Q: What does r2SCAN give for ThNCl (space group P4/nmm) (absolute temperature 600 K)?
A: The median group speed of heat-carrying modes in the direction of poorest heat conduction is 1.6 km/s and the median τ_ph (heat carriers, lowest-κ direction) is 7.6 ps.

Q: What does r2SCAN+rVV10 give for BaIn2Se4 (space group I422) (absolute temperature 600 K)?
A: The median group speed of heat-carrying modes in the direction of poorest heat conduction is 1.1 km/s and the median τ_ph (heat carriers, lowest-κ direction) is 8.1 ps.